DFT results

Formula & Symmetry & Functional & Result & measured \\
\hline
Li3Mg2PuO6 & C2/m & r²SCAN shifted to the HSE06 gap & n(589 nm) at 29° from c 1.86; refractive index n along [010] at λ = 589 nm 1.94; index of refraction at 589 nm along a principal axis tilted 11° from a 1.98 & - \\
monoclinic Nb2Ca4O9 & P21/c, monoclinic & r²SCAN shifted to the HSE06 gap & RI at 589 nm (close to the ab-plane normal) 2.05; index of refraction at 589 nm along a principal axis tilted 4° from a 2.08; refractive index n along [010] at λ = 589 nm 2.10 & - \\
trigonal MgGeIrO6 & P-31c, trigonal & r²SCAN shifted to the HSE06 gap & index of refraction at 589 nm for light polarized perpendicular to the c-axis 4.18; index of refraction along c at a wavelength of 589 nm 3.34 & - \\
trigonal Cr3SBr7 & P3m1, trigonal & r²SCAN+U+rVV10 shifted to the HSE06 gap & index of refraction at 589 nm for light polarized perpendicular to the c-axis 2.51; index of refraction along c at a wavelength of 589 nm 2.34 & - \\
monoclinic VGa2ZnO6 & C2/c, monoclinic & r²SCAN+U shifted to the HSE06 gap & RI at 589 nm (close to the ab-plane normal) 1.93; refractive index n along [010] at λ = 589 nm 1.95; index of refraction at 589 nm along a principal axis tilted 5° from a 2.15 & - \\
triclinic C8H12Br4Se & P-1, triclinic & r²SCAN+rVV10 shifted to the HSE06 gap & index of refraction at 589 nm along a principal axis tilted 29° from a 1.83; n (λ = 589 nm, E at 17° to b) 1.90; index of refraction at 589 nm for light polarized perpendicular to the ab-plane 2.59 & - \\
trigonal InCdNaCl6 & P-31c, trigonal & r²SCAN+rVV10 shifted to the HSE06 gap & index of refraction at 589 nm for light polarized perpendicular to the c-axis 1.81; index of refraction along c at a wavelength of 589 nm 1.79 & - \\
Rb2(N3)Br & P4/mbm & r²SCAN+rVV10 shifted to the HSE06 gap & index of refraction at 589 nm for light polarized perpendicular to the c-axis 1.83; index of refraction along c at a wavelength of 589 nm 1.60 & - \\
rhombohedral VSb3P6O24 & R3, rhombohedral & r²SCAN+U shifted to the HSE06 gap & index of refraction at 589 nm for light polarized perpendicular to the c-axis 1.68; index of refraction along c at a wavelength of 589 nm 1.67 & - \\
RbRa2AtO6 & R-3 & r²SCAN shifted to the HSE06 gap & index of refraction at 589 nm for light polarized perpendicular to the c-axis 1.94; index of refraction along c at a wavelength of 589 nm 1.93 & - \\
tetragonal MgPbLi2O4 & I-4m2, tetragonal & r²SCAN shifted to the HSE06 gap & index of refraction at 589 nm for light polarized perpendicular to the c-axis 2.10; index of refraction along c at a wavelength of 589 nm 2.19 & - \\
rhombohedral PbBaNa2Cl6 & R3, rhombohedral & r²SCAN+rVV10 shifted to the HSE06 gap & index of refraction at 589 nm for light polarized perpendicular to the c-axis 1.81; index of refraction along c at a wavelength of 589 nm 1.78 & - \\
triclinic C20H18B2N2O12 & P-1, triclinic & r²SCAN+rVV10 shifted to the HSE06 gap & n (λ = 589 nm, E at 47° to b) 1.48; n(589 nm) at 22° from c 1.93; refractive index at 589 nm in another direction 47° from the b axis 1.95 & - \\
monoclinic UMgF5 & C2/c, monoclinic & r²SCAN+U shifted to the HSE06 gap & n(589 nm) at 7° from c 1.53; refractive index n along [010] at λ = 589 nm 1.53; refractive index nearly perpendicular to (100) at a wavelength of 589 nm 1.54 & - \\
RbLuBeF6 & P21/m & r²SCAN shifted to the HSE06 gap & index of refraction at 589 nm along a principal axis tilted 48° from a 1.46; n(589 nm) at 24° from c 1.47; refractive index n along [010] at λ = 589 nm 1.48 & - \\
Y3Ag4ScS8 & R-3m & r²SCAN+rVV10 shifted to the HSE06 gap & index of refraction at 589 nm for light polarized perpendicular to the c-axis 2.81; index of refraction along c at a wavelength of 589 nm 2.68 & - \\
monoclinic Cu2KICl2 & P21/m, monoclinic & r²SCAN+rVV10 shifted to the HSE06 gap & n(589 nm) at 33° from c 1.99; refractive index n along [010] at λ = 589 nm 2.00; index of refraction at 589 nm along a principal axis tilted 12° from a 2.09 & - \\
Rb4AgAuP2 & C2/m & r²SCAN+rVV10 shifted to the HSE06 gap & refractive index n along [010] at λ = 589 nm 2.55; index of refraction at 589 nm along a principal axis tilted 21° from a 3.16; n(589 nm) at 21° from c 3.63 & - \\
monoclinic MoAlO3 & P21/m, monoclinic & r²SCAN+U shifted to the HSE06 gap & index of refraction at 589 nm along a principal axis tilted 5° from a 2.02; RI at 589 nm (close to the ab-plane normal) 2.07; refractive index n along [010] at λ = 589 nm 2.16 & - \\
monoclinic Ti4Y3LaO12 & Pm, monoclinic & r²SCAN+U shifted to the HSE06 gap & refractive index n along [010] at λ = 589 nm 2.33; index of refraction at 589 nm along a principal axis tilted 42° from a 2.50; n(589 nm) at 42° from c 2.59 & - \\
layered perovskite Ti2Ca3O7 & - & r²SCAN shifted to the HSE06 gap & refractive index na at 589 nm 2.20; refractive index n along [010] at λ = 589 nm 2.17; index of refraction along c at a wavelength of 589 nm 2.16 & refractive index = 2.22 (at 589 nm, in the basal plane), refractive index = 2.16 (at 589 nm, along c) \\
K3Sc3NpTe8 & R-3m & r²SCAN+rVV10 shifted to the HSE06 gap & index of refraction at 589 nm for light polarized perpendicular to the c-axis 3.31; index of refraction along c at a wavelength of 589 nm 2.76 & - \\
monoclinic PuIn2AcTe4 & P2/m, monoclinic & r²SCAN+rVV10 shifted to the HSE06 gap & refractive index n along [010] at λ = 589 nm 3.20; index of refraction at 589 nm along a principal axis tilted 6° from a 3.26; RI at 589 nm (close to the ab-plane normal) 3.37 & - \\
orthorhombic TiAlFeO5 & Cmc21, orthorhombic & r²SCAN+U shifted to the HSE06 gap & refractive index na at 589 nm 2.14; refractive index n along [010] at λ = 589 nm 2.18; index of refraction along c at a wavelength of 589 nm 2.08 & - \\
monoclinic SnPbBr4 & C2/m, monoclinic & r²SCAN shifted to the HSE06 gap + spin-orbit coupling & n(589 nm) for E ⊥ bc 2.38; refractive index n along [010] at λ = 589 nm 2.49; index of refraction along c at a wavelength of 589 nm 2.50 & - \\
monoclinic HoKSiS4 & P21, monoclinic & r²SCAN shifted to the HSE06 gap & RI at 589 nm (close to the ab-plane normal) 2.15; refractive index n along [010] at λ = 589 nm 2.20; index of refraction at 589 nm along a principal axis tilted 4° from a 2.25 & - \\
monoclinic Ir3Ta2MgSb3 & Cc, monoclinic & r²SCAN shifted to the HSE06 gap & refractive index n along [010] at λ = 589 nm 4.61; index of refraction at 589 nm along a principal axis tilted 10° from a 4.61; RI at 589 nm (close to the ab-plane normal) 4.71 & - \\
CaCeGeO5 & C2/c & r²SCAN shifted to the HSE06 gap & index of refraction at 589 nm along a principal axis tilted 7° from a 1.87; refractive index n along [010] at λ = 589 nm 1.91; RI at 589 nm (close to the ab-plane normal) 1.97 & - \\
Rb2Bi2Ga2O7 & P-3m1 & r²SCAN shifted to the HSE06 gap & index of refraction at 589 nm for light polarized perpendicular to the c-axis 1.87; index of refraction along c at a wavelength of 589 nm 1.83 & - \\
rhombohedral ZrFr2Te3O12 & R-3m, rhombohedral & r²SCAN shifted to the HSE06 gap & index of refraction at 589 nm for light polarized perpendicular to the c-axis 1.92; index of refraction along c at a wavelength of 589 nm 1.97 & - \\
RbScIn2Br6 & R-3 & r²SCAN+rVV10 shifted to the HSE06 gap & index of refraction at 589 nm for light polarized perpendicular to the c-axis 2.05; index of refraction along c at a wavelength of 589 nm 2.07 & - \\
monoclinic C6H4AgNO2 & P21/c, monoclinic & r²SCAN+rVV10 shifted to the HSE06 gap & n(589 nm) at 34° from c 1.69; refractive index n along [010] at λ = 589 nm 2.07; index of refraction at 589 nm along a principal axis tilted 39° from a 2.08 & - \\